Simulation summary

orthorhombic ordered W$_{0.6}$Mo$_{0.4}$ (Fmmm) | LDA | volume of the unit cell (20 atoms) 307.0 Å³ | volume per atom 15.35 Å³
tetragonal FePt$_2$ (I4/mmm) | r2SCAN | cell volume 86.21 Å³ | number of formula units Z 2
MgFe2O4 (I41/amd) | PBEsol | unit cell volume 295.6 Å³ | number of atoms in the cell 28 | volume per atom 10.56 Å³
TaW (Cmmm) | PET-OMAD-S (machine-learned potential) | unit cell volume (4 atoms) 66.14 Å³
Nb2ZrC3 (Immm) | PBEsol | conventional cell volume 138.3 Å³ | number of atoms in the cell 12 | volume per atom 11.52 Å³
cubic YIrCu$_4$ (F$\bar{4}$3m) | r2SCAN | unit cell volume 337.7 Å³ | number of formula units Z 4
monoclinic copper cadmium germanium sulfide (C2) | r2SCAN | unit cell volume (Z = 2) 317.9 Å³
La6Cu5Sb8 (I-4) | r2SCAN | cell volume V 960.3 Å³ | number of atoms in the cell 38
hexagonal Hf$_4$AuZnC$_2$ (P$\bar{6}$m2) | r2SCAN | unit-cell volume 130.6 Å³ | number of atoms in the cell 8
cubic calcium dihydride (Fm$\bar{3}$m) | r2SCAN | cell volume V 159.3 Å³ | number of atoms in the cell 12 | volume per atom 13.28 Å³
tetragonal PaPdGa$_4$Ge (P4/mmm) | r2SCAN | unit-cell volume (Z = 1) 128.9 Å³
trigonal Hf$_2$ZrSn$_2$S$_{10}$ (P$\bar{3}$m1) | r2SCAN+D3(BJ) | volume of the conventional unit cell (15 atoms) 338.9 Å³ | volume per atom 22.60 Å³